First-principles data

BaSi7P10 (#1), P vacancy, Wyckoff position 1a (0.54, 0.17, 0.91); r²SCAN with HSE06 band edges; zero phonon line (hole capture at charge 0): 0.74 eV; relaxation energy (hole capture at charge 0): 0.23 eV; mean phonon energy (hole capture at charge 0): 34 meV; lower bound on the Huang Rhys factor (hole capture at charge 0): 6.7; classical barrier to nonradiative capture (hole capture at charge 0): 0.28 eV; emission peak if radiative (hole capture at charge 0): 0.51 eV
Sc2Sn3Sb2S12 (C2/m); HSE06+D3; computed least direct gap: 0.58 eV; computed band gap with spin-orbit coupling: 0.52 eV; density: 3.91 g/cm³; energy above competing phases: 65 meV/atom
KMgAlSb2 (C2/m); r²SCAN+rVV10; electron density of states mass: 0.87 m_e; effective density of conduction states at 300 K: 2e+19 per cm³; distance to the next conduction band: 0.08 eV; hole mass: 0.64 m_e; hole density of states mass: 2.8 m_e; effective density of valence states at 300 K: 1.2e+20 per cm³
Ti2IrAl3 (#65); PBEsol+DMFT; largest lasting moment of a d shell in the paramagnet: 0.226 μB; largest instantaneous moment of a d shell: 1.640 μB; mass enhancement of the quasiparticles: 1.208